{"formula": "InSc₃Se₆", "sg": "C2/m", "xc": "r²SCAN+rVV10", "unit-cell volume (80 atoms) [Å³]": 2075}
{"formula": "ZnSnO₂", "sg": "P3m1", "xc": "MACE-MPA-0 (machine-learned potential)", "remark": "doubtful: it relaxed to a cell whose proportions differ from the given one's by over 8%", "cell volume [Å³]": 207.4, "number of formula units Z": 3, "volume per atom [Å³]": 17.28}
{"formula": "thallium gallium telluride", "sg": "I4/mcm", "xc": "r2SCAN meta-GGA", "unit cell volume [Å³]": 507.8, "number of formula units Z": 4, "volume per atom [Å³]": 31.73}
{"formula": "Ag₂SiSe₃", "sg": "P1", "xc": "r²SCAN+rVV10", "volume of the unit cell (Z = 2) [Å³]": 271.3, "volume per atom [Å³]": 22.61}
{"formula": "SiSb₄", "sg": "P3̄m1", "xc": "r²SCAN+rVV10", "unit-cell volume [Å³]": 291.5, "number of formula units Z": 2}
{"formula": "ZnPd₂HfMg", "sg": "C2/m", "xc": "r2SCAN meta-GGA", "unit-cell volume (Z = 4) [Å³]": 332.2}
{"formula": "RhTlO₃", "sg": "R3c", "xc": "r2SCAN meta-GGA", "cell volume (hexagonal axes) [Å³]": 351.9, "number of atoms in the cell": 30, "volume per atom [Å³]": 11.73}
{"formula": "AgIn2", "sg": "Fm-3m", "xc": "DFT (PBEsol)", "unit cell volume (Z = 4) [Å³]": 283.0}
{"formula": "AmO2F2", "sg": "R-3m", "xc": "r²SCAN+rVV10", "unit cell volume (hexagonal axes, 15 atoms) [Å³]": 222.4}
{"formula": "ZrW2VSi4", "sg": "C2/m", "xc": "PET-OMat-S (machine-learned potential)", "unit cell volume [Å³]": 247.4, "number of atoms in the cell": 16, "volume per atom [Å³]": 15.46}
{"formula": "Co₄NiRu", "sg": "C2/m", "xc": "DFT (PBEsol)", "conventional cell volume (12 atoms) [Å³]": 140.7}
{"formula": "sudburyite (PdSb)", "sg": "P63/mmc", "xc": "r2SCAN meta-GGA", "unit cell volume [Å³]": 82.52, "number of formula units Z": 2, "volume per atom [Å³]": 20.63}
{"formula": "SbInO₃", "sg": "Pnma", "xc": "SevenNet-l3i5 (machine-learned potential)", "unit-cell volume (Z = 4) [Å³]": 278.3}
{"formula": "SnNiCsO₄", "sg": "P2₁", "xc": "PBE+U", "cell volume V [Å³]": 281.0, "number of formula units Z": 2, "volume per atom [Å³]": 20.07}
{"formula": "RuV₇", "sg": "I4/mmm", "xc": "DFT (PBEsol)", "cell volume V (16 atoms) [Å³]": 206.1}
{"formula": "K2TiN2", "sg": "P-3m1", "xc": "PET-MAD-S 1.6 (machine-learned potential)", "unit cell volume [Å³]": 93.06, "number of atoms in the cell": 5}